Q: What does rVV10 give for cubic ZrSe2 (space group Fm-3m)?
A: The unit-cell volume is 293.7 Å³ and the number of formula units Z is 4.

Task: estimate the r2SCANh result for triclinic SnMoSiO7 (space group P1).
Answer: unit-cell volume 124.1 Å³ and number of atoms in the cell 10